At the r2SCAN level, Y4N2S3 [Pnnm] shows an elastic constant C11 of 68.7 GPa, an elastic constant C12 of 58.2 GPa, an elastic constant C13 of 45.7 GPa, an elastic constant C22 of 167 GPa, an elastic constant C23 of 64.9 GPa and an elastic constant C33 of 189 GPa. According to r2SCAN, YSc3Au2 [Pmc21] has a hyperbolic window width of 0.00 eV and a mean ε2 over 800–2500 nm (interband only, no Drude term) of 26. At the r2SCAN level, otavite (cadmium carbonate) shows an E_hull of 0.0 meV/atom, a cohesive energy of the solid of 4.95 eV atom⁻¹ and a crystallographic density Dx of 4.98 g/cm³. As measured, CdCO3 (R-3c) has a density of 5.03 g/cm³ (otavite). According to HSE06 + SOC, electrons in cubic La2O3 [Ia-3] has a thermopower at 300 K for a doping level of 1e+18 cm⁻³ of -426 μV K⁻¹, a thermopower at 300 K for a doping level of 1e+19 cm⁻³ of -234 μV K⁻¹ and a thermopower at 300 K for a doping level of 1e+20 cm⁻³ of -83 μV K⁻¹.